Simulation summary

B2 ruthenium aluminide (space group No. 221) | PET-OMat-S (machine-learned potential) | unit cell volume 27.14 Å³ | number of formula units Z 1 | volume per atom 13.57 Å³
rhombohedral SrNiC₂O₆ (space group No. 148) | r²SCAN+U | unit-cell volume (hexagonal axes) 341.4 Å³ | number of atoms in the cell 30
cubic SnHf₃ (space group No. 221) | HSE06 hybrid DFT | conventional cell volume 85.75 Å³ | number of atoms in the cell 4 | volume per atom 21.44 Å³
tetragonal AlAuSe₂ (space group No. 84) | r2SCAN meta-GGA | volume of the unit cell (Z = 2) 234.1 Å³
tetragonal B₂PN (space group No. 115) | DFT (PBE) | conventional cell volume (4 atoms) 35.11 Å³ | volume per atom 8.777 Å³
hexagonal Sn₄AlInO₂ (space group No. 187) | r2SCAN meta-GGA | volume of the conventional unit cell 181.6 Å³ | number of atoms in the cell 8
MgRhAgGa (space group F-43m) | r²SCAN+SOC | unit cell volume 243.6 Å³ | number of formula units Z 4 | volume per atom 15.22 Å³
orthorhombic Sr₃SiO (space group No. 62) | r²SCAN+rVV10 | volume of the unit cell (20 atoms) 506.4 Å³ | volume per atom 25.32 Å³
Fe2Co2Pt (space group I4mm) | MACE-MPA-0 (machine-learned potential) (remark: doubtful: it relaxed to a cell whose proportions differ from the given one's by over 8%) | cell volume (10 atoms) 125.2 Å³ | volume per atom 12.52 Å³
tetragonal IrCo₃ (space group No. 123) | DFT (PBEsol) | unit cell volume (4 atoms) 45.44 Å³
hexagonal PbZnY (space group No. 194) | DFT (PBEsol) | conventional cell volume (Z = 4) 279.5 Å³ | volume per atom 23.29 Å³
tetragonal Al₂TiSi (space group No. 139) | r2SCAN meta-GGA | unit cell volume 118.6 Å³ | number of atoms in the cell 8
hexagonal Cu₄ScLa (space group No. 191) | PET-OMAD-S (machine-learned potential) (remark: doubtful: it relaxed to a cell whose proportions differ from the given one's by over 8%) | cell volume (6 atoms) 103.5 Å³ | volume per atom 17.26 Å³
monoclinic Ge₄Sn₄S₂Te₅Se (space group No. 10) | SOGGA | unit cell volume 403.7 Å³ | number of formula units Z 1
orthorhombic alumina (Al₂O₃) (space group No. 36) | MACE-MPA-0+D3(BJ) (machine-learned potential) | unit cell volume 269.1 Å³ | number of atoms in the cell 20
hexagonal Ba₄Ge₃S₉Cl₂ (space group No. 173) | LAK | unit-cell volume (Z = 2) 1055 Å³ | volume per atom 29.30 Å³
orthorhombic copper indium sulfide (CuInS₂) (space group No. 39) | r2SCAN meta-GGA | volume of the conventional unit cell 681.0 Å³ | number of atoms in the cell 32
tetragonal Co₄Fe₃Si (space group No. 139) | DFT (PBEsol) | unit cell volume (16 atoms) 172.6 Å³
monoclinic Zn₂Cd₂Te₃Se (space group No. 5) | HSE06 hybrid DFT | unit cell volume 486.1 Å³ | number of formula units Z 2
Mg2IrSn (space group F-43m) | r2SCAN meta-GGA | unit-cell volume (Z = 4) 277.1 Å³ | volume per atom 17.32 Å³
In2AlNAs2 (space group P3m1) | rSCAN | conventional cell volume 130.9 Å³ | number of formula units Z 1
monoclinic Sn₆Te₅ (space group No. 12) | DFT (PBEsol) | volume of the conventional unit cell (Z = 2) 656.7 Å³
rhombohedral Bi₃Se₄ (space group No. 166) | r²SCAN+D4 | cell volume (hexagonal axes, 21 atoms) 616.6 Å³
orthorhombic AlGaMgO₄ (space group No. 74) | r2SCAN meta-GGA | unit cell volume 545.4 Å³ | number of formula units Z 8
rhombohedral Cd₃Ba₃SbAs₂H₃ (space group No. 146) | PET-OMAD-S (machine-learned potential) | unit cell volume (hexagonal axes, Z = 3) 838.2 Å³
orthorhombic thallium calcium chloride (TlCaCl₃) (space group No. 62) | r2SCAN meta-GGA | unit cell volume (20 atoms) 584.4 Å³
rhombohedral In₄P₂AsSb (space group No. 160) | DFT (PBEsol) | unit cell volume (hexagonal axes, 24 atoms) 678.4 Å³
ZnGa2Te4 (space group I-42m) | r2SCAN meta-GGA | cell volume 428.3 Å³ | number of atoms in the cell 14 | volume per atom 30.59 Å³
monoclinic Zr₂TeSe₃ (space group No. 8) | r2SCAN meta-GGA | volume of the conventional unit cell 279.7 Å³ | number of atoms in the cell 12
monoclinic Ni₄MnSi₅Ge (space group No. 8) | DFT (PBEsol) | unit cell volume 293.4 Å³ | number of atoms in the cell 22
rhombohedral Sn₃Si₄C₂Ge₅ (space group No. 160) | PET-OMAD-S (machine-learned potential) | volume of the unit cell (hexagonal axes) 861.6 Å³ | number of formula units Z 3
tetragonal Au₂Cr (space group No. 139) | DFT-LDA | conventional cell volume (Z = 2) 93.99 Å³